r2SCAN+rVV10 predicts that Na2Ag2NpTe4 (space group C2/m, #12) has a Np spin moment magnitude (with SOC) of 3.17 μB. r2SCAN+U predicts that Ca3PuTi4O12 (space group Pm, #6) has a Pu spin moment magnitude (with SOC) of 4.21 μB, a Ti spin moment magnitude (with SOC) of 0.21 μB and a net spin magnetic moment including spin–orbit interaction of 5.84 μB per formula unit. r2SCAN predicts that TlNi2S2 (space group I4/mmm, #139) has a Ni spin moment magnitude (with SOC) of 0.98 μB and a S spin moment magnitude (with SOC) of 0.18 μB. r2SCAN predicts that VPd12Sn3 (space group P4/mmm, #123) has a V spin moment magnitude (with SOC) of 1.71 μB. r2SCAN gives Ba4YbRu3O12 (space group Cm) an Yb spin moment magnitude (with SOC) of 0.79 μB. r2SCAN gives Y2Sc2CSb2 (space group I4/mmm, #139) a Sc spin moment magnitude (with SOC) of 0.17 μB and a net spin magnetic moment including spin–orbit interaction of 1.45 μB per formula unit. r2SCAN gives SrNiPuS3 (space group Cmcm, #63) a Ni spin moment magnitude (with SOC) of 0.64 μB, a Pu spin moment magnitude (with SOC) of 4.26 μB and a net spin magnetic moment including spin–orbit interaction of 3.85 μB per formula unit. r2SCAN predicts that RbNpWO6 (space group Imma, #74) has a Np spin moment magnitude (with SOC) of 1.63 μB and a net spin magnetic moment including spin–orbit interaction of 1.87 μB per formula unit. r2SCAN gives SrGaTeO6 (space group P-31c, #163) an O spin moment magnitude (with SOC) of 0.16 μB and a net spin magnetic moment including spin–orbit interaction of 1.00 μB per formula unit. r2SCAN gives Y2UPuO8 (space group Pmmm, #47) a Pu spin moment magnitude (with SOC) of 3.41 μB and a net spin magnetic moment including spin–orbit interaction of 3.83 μB per formula unit. r2SCAN predicts that Sr10Cu5W4MoO30 (space group I4/m) has a Cu spin moment magnitude (with SOC) of 0.68 μB. r2SCAN+rVV10 predicts that LiPuSn2Se4 (space group P2/m, #10) has a Pu spin moment magnitude (with SOC) of 4.63 μB. r2SCAN predicts that Fr3AmSb2O6 (space group P-3m1, #164) has an Am spin moment magnitude (with SOC) of 5.28 μB and a net spin magnetic moment including spin–orbit interaction of 5.82 μB per formula unit. r2SCAN+U gives Hg2CrPaO6 (space group R-3) a Cr spin moment magnitude (with SOC) of 2.44 μB. r2SCAN+rVV10 gives plutonium triiodide (space group R-3, #148) a Pu spin moment magnitude (with SOC) of 4.75 μB. r2SCAN gives MoFePt4 (space group C2/m, #12) a Mo spin moment magnitude (with SOC) of 0.25 μB and a Fe spin moment magnitude (with SOC) of 3.32 μB.